1. Cs1 Rb2 Se4 V1 [I-42m]: r²SCAN+rVV10 shifted to the HSE06 gap theoretical E_onset − Eg 0.04 eV, photon energy at which the direct absorption coefficient reaches 10 μm⁻¹ 2.52 eV, direct absorption coefficient at 589 nm 0.00 per μm, ideal PCE at 0.5 μm absorber thickness (direct transitions only) 19.2 %